Mg7Sn (space group P-6m2)
functional: Eliashberg theory (on r²SCAN's linear response, with PBEsol's spin-orbit correction)
Sommerfeld coefficient γ in r2SCAN, with any correction for spin-orbit coupling: 11.04 mJ/(mol K²)
superconducting temperature by anisotropic Eliashberg theory in r2SCAN, with any correction for spin-orbit coupling: 0.5 K
electron-phonon coupling λ in r2SCAN, with any correction for spin-orbit coupling: 0.45
superconducting temperature by isotropic Eliashberg theory in r2SCAN, with any correction for spin-orbit coupling: 0.5 K
London penetration depth without defects in r2SCAN, with any correction for spin-orbit coupling: 41 nm
coherence length without defects in r2SCAN, with any correction for spin-orbit coupling: 1747 nm

CaTiAs2 (space group R-3m)
functional: r²SCAN with the coupling to phonons
Sommerfeld coefficient γ in r2SCAN, with any correction for spin-orbit coupling: 2.32 mJ/(mol K²)